Formula	Symmetry	Functional	Result
Si3C2Sn	Cmc21, #36	DFT (PBEsol)	unit-cell volume 332.3 Å³; number of formula units Z 4; volume per atom 13.85 Å³
Fe13Ge3	Pm-3m, #221	OFR2	unit-cell volume (16 atoms) 182.1 Å³; volume per atom 11.38 Å³
ringwoodite (Mg2SiO4)	-	optPBE-vdW	unit-cell volume (Z = 8) 539.6 Å³
NaSrAlTeO6	F-43m, #216	r2SCAN meta-GGA	unit-cell volume 444.8 Å³; number of atoms in the cell 40; volume per atom 11.12 Å³
CsRbLi2Cl4	Amm2, #38	HSE06 hybrid DFT	unit-cell volume 458.8 Å³; number of formula units Z 2
Sr(ClO3)2	Fdd2, #43	r2SCAN meta-GGA	unit-cell volume (72 atoms) 1086 Å³
Hf3GeO8	I-42m	DFT (PBEsol)	unit-cell volume (24 atoms) 257.4 Å³; volume per atom 10.73 Å³
La2OCl	R-3m, #166	MACE-MPA-0 (machine-learned potential)	unit-cell volume (hexagonal axes, Z = 3) 252.6 Å³